Calculated properties

* Hg6S2Se3Te (P3m1): PBE unit cell volume (12 atoms) 369.2 Å³
* KAuCl4 (P2_1/c): r2SCAN+rVV10 unit cell volume (24 atoms) 646.6 Å³
* NiB3 (Imma): r2SCAN unit cell volume (64 atoms) 510.1 Å³, volume per atom 7.970 Å³
* ordered SrTe0.5S0.5 (P4/mmm): vdW-DF-C09 unit cell volume (4 atoms) 126.1 Å³